Compound & Space group & System & Method & Result \\
\hline
AuAsTe & C2/c & temperature: 600, carriers: holes, doping: 19 & strained cells' stresses (r2SCAN+rVV10) & longitudinal elastic modulus (AMSET input) 67 GPa \\
KMgVBr6 & C2/c & - & r2SCAN+U+rVV10 & electron occupation of the 3p subshell per potassium atom 6.0; K 3p-band center vs. VBM (occupied states) -12.24 eV; electron occupation of the 3d subshell per vanadium atom 3.4; V 3d-band center vs. VBM (occupied states) -1.61 eV; electron occupation of the 4p subshell per bromine atom 5.6; Br 4p-band center vs. VBM (occupied states) -1.82 eV \\
D019 Ti3In & P63/mmc & - & r2SCAN+rVV10 & DOS near EF (about ±0.2 eV) 0.862 states/eV per atom \\
Y8Ge3PTe4 & R-3m & - & r2SCAN+rVV10 & shortest Y–Ge bond length 2.87 Å; shortest Y–P bond length 2.87 Å; shortest Y–Te bond length 3.13 Å \\